{"formula": "Al8As6S3", "sg": "Cmc2_1", "xc": "r2SCAN+rVV10", "unit cell volume [Å³]": 1548, "number of formula units Z": 4, "volume per atom [Å³]": 22.77}
{"formula": "CdZnIn4O8", "sg": "R3m", "xc": "r2SCAN+rVV10", "unit cell volume (hexagonal axes) [Å³]": 551.8, "number of formula units Z": 3}
{"formula": "SrPbHfTiO6", "sg": "Pmmm", "xc": "PBEsol", "unit cell volume (Z = 1) [Å³]": 128.7}
{"formula": "GdTl9S6", "sg": "I4/m", "xc": "PBE+U", "unit cell volume [Å³]": 955.2, "number of atoms in the cell": 32}